According to HSE06, α-TiAu has a formation energy of -0.44 eV/atom.
At the r²SCAN level, BaAg2In5 (Immm) shows a permittivity at 633 nm (ε1) of -18 and a permittivity at 633 nm (ε2) of 24.
At the PBEsol level, InGaN2 (R-3m) (remark: without LO-TO splitting) shows a highest zone-center phonon frequency of 562 cm-1.
At the r²SCAN level, Sr3Pd2Sn3 (Cmcm) shows a mean interband ε2 from 800 to 2500 nm of 23.
At the r²SCAN level, V2Co2Au (P4/mbm) shows a Neel temperature of 164 K, a mean field temperature of 205 K and a magnon bandwidth of 153 meV.
According to PBEsol, TaZr2CN2 (I4mm) (remark: without LO-TO splitting) has a highest zone-center phonon frequency of 621 cm-1.
According to HISS+SOC, Ag2CdSiSe2Te2 (C2) has a volume of 28.3 Å³/atom.
At the r2SCAN + spin-orbit coupling level, holes in BaGeB2S6 (P1) shows a highest power factor over relaxation time (300 K) of 21 ×10¹⁰ W/(m K² s), a highest power factor over relaxation time (600 K) of 24 ×10¹⁰ W/(m K² s) and a highest power factor over relaxation time (900 K) of 24 ×10¹⁰ W/(m K² s).
According to r2SCAN+U, LiNiO2 (P21/c) has a distance to the next valence band of its spin of 0.01 eV.
At the HSE06 + spin-orbit coupling level, hole carriers in Na2CdSn (P63/mmc) shows a Seebeck coefficient at 300 K (doping 1e+18 per cm³) of 2 μV/K, a Seebeck coefficient at 300 K (doping 1e+19 per cm³) of 2 μV/K, a Seebeck coefficient at 300 K (doping 1e+20 per cm³) of 10 μV/K and a Seebeck coefficient at 300 K (doping 1e+21 per cm³) of 29 μV/K.
According to r²SCAN, Pt3Al (Pm-3m) (uniaxially strained by -0.75% along [111]) has a theoretical band gap of 0.00 eV.
According to r²SCAN, Fe71B19P10 amorphous alloy (at.%) (remark: a learned potential made the glass) has a harmonic heat capacity (100 K) of 0.237 J/(g K), a harmonic heat capacity (150 K) of 0.341 J/(g K), a harmonic heat capacity (200 K) of 0.406 J/(g K), a harmonic heat capacity (250 K) of 0.446 J/(g K), a harmonic heat capacity (300 K) of 0.473 J/(g K) and a harmonic heat capacity (400 K) of 0.505 J/(g K).
At the rev-vdW-DF2 level, hafnium triselenide (Cmcm) shows a density of states within about 0.2 eV of the Fermi level of 0.141 states/eV per atom.
At the r²SCAN level, α-titanium silicocarbide (spin-orbit: if heavy) shows a phonon-limited resistivity at 300 K along the best direction of 17.20 μΩ cm, a ratio of the highest to the lowest resistivity by direction of 1.34, a phonon-limited resistivity at 77 K by Ziman's formula in r2SCAN, with any correction for spin-orbit coupling of 1.69 μΩ cm, a rise of the phonon-limited resistivity with temperature at 300 K in r2SCAN, with any correction for spin-orbit coupling of 0.440 % per K, a Drude lifetime of the electrons at 300 K in r2SCAN, with any correction for spin-orbit coupling of 14.2 fs and a plasma energy in r2SCAN, with any correction for spin-orbit coupling of 4.28 eV.
According to r²SCAN, CsZnGaF6 (Imma) has a quadrupole coupling size (Zn) of 11.6 MHz, a highest NQR line (Zn) of 3.44 MHz, a field gradient Vzz (Ga) of 4.75 ×10²¹ V/m², a field gradient's asymmetry (Ga) of 0.08, a quadrupole coupling size (Ga) of 19.6 MHz and a highest NQR line (Ga) of 9.83 MHz.
According to HISS, barium zinc oxysulfide (Cmcm) (at the r²SCAN equilibrium geometry) has a theoretical least direct gap of 4.35 eV.
At the r2SCAN with the coupling to phonons level, Zr3InC4 (Pm-3m) shows a Sommerfeld coefficient γ in r2SCAN, with any correction for spin-orbit coupling of 5.50 mJ/(mol K²).
According to PET-OMat-S (machine-learned potential), ZrAgAu (I4mm) (in the TiAgAu lattice) has a lowest optical phonon at the zone centre (negative if imaginary) of 143.2 cm⁻¹.
According to N12, C16H8F6O6S2 (P-1) (at 1 GPa) (remark: doubtful) has a hole mass (harmonic mean over directions) of 2.953 m_e.
According to r²SCAN, six-layer hexagonal barium ruthenium trioxide (T = 600 K) has a cubic forces at classical thermal displacements percent of harmonic of 26, a four phonon percent of heat carrying phonons scattering of 24 and a tunnelling percent of conductivity of 36.
According to r2SCAN+rVV10, Ir(SO4)2 (C2/m) has a distance to the next valence band of its spin of 0.61 eV.
According to r2SCAN+rVV10, C6H9O9P3 (P-1) has a formation energy of -1.05 eV/atom.
At the r2SCAN+rVV10 level, C12H8Cl2N2O5 (P-1) shows a formation energy of -0.27 eV/atom.
At the PBEsol+DMFT level, a (100)-oriented surface of TiPt7 (I4/mmm) (5.8 Å thick film) shows a largest lasting moment of a d shell in the paramagnet of 0.055 μB, a largest instantaneous moment of a d shell of 1.552 μB and a mass enhancement of the quasiparticles of 1.011.
According to r²SCAN, Na5TaO5 (C2/c) (T = 600 K) has a lattice thermal conductivity within one 100 nm grain (a) of 1.8 W/(m K), a lattice thermal conductivity within one 100 nm grain (b) of 1.4 W/(m K) and a lattice thermal conductivity within one 100 nm grain (c) of 1.6 W/(m K).
According to r²SCAN, ZrTiSb (P4/nmm) has a field gradient Vzz (Zr) of -5.11 ×10²¹ V/m², a field gradient's asymmetry (Zr) of 0.05, a quadrupole coupling size (Zr) of 21.7 MHz, a highest NQR line (Zr) of 6.52 MHz, a field gradient Vzz (Ti) of 1.42 ×10²¹ V/m² and a field gradient's asymmetry (Ti) of 0.15.
According to r²SCAN, In3GaF6 (Fmmm) has a mean Bader charge (In) of 0.92 e, a mean Bader charge (Ga) of 2.18 e and a mean Bader charge (F) of -0.82 e.
At the r²SCAN level, Mg5Ru (C2/m) shows a mean interband ε2 from 800 to 2500 nm of 33.
According to r2SCAN+rVV10, ZnNiMnTe3 (P21/m) has a formation energy of -0.36 eV/atom.
At the r²SCAN level, β-strontium carbodiimide (R-3m) (T = 300 K) shows a median speed (heat carriers) of 2.9 km/s.
At the r2SCAN+rVV10 with HSE06 band edges level, SiO2(100) [P41212]/AlSb(110) [F-43m] shows a valence offset (film less substrate) of -4.01 eV and a conduction offset (film less substrate) of 1.99 eV.
At the r²SCAN level, Ir3Ni2GeSi4 (Amm2) shows a lattice constant a of 2.783 Å, a lattice constant b of 3.647 Å, a lattice constant c of 27.70 Å, a density of 10.38 g/cm³ and a mean distance to the nearest neighbour of 2.408 Å.